{"formula": "Zr5CuBi3", "sg": "P63/mcm", "xc": "DFT-r2SCAN", "average QTAIM charge of Zr [e]": 1.12, "average QTAIM charge of Cu [e]": -1.28, "average QTAIM charge of Bi [e]": -1.44}
{"formula": "Ir6Mn2B", "sg": "Fm-3m", "xc": "DFT-r2SCAN", "Mn 3d projected DOS at the Fermi level (states/eV per Mn atom)": 0.47, "Ir 5d projected DOS at the Fermi level (states/eV per Ir atom)": 0.72, "B 2p projected DOS at the Fermi level (states/eV per B atom)": 0.18}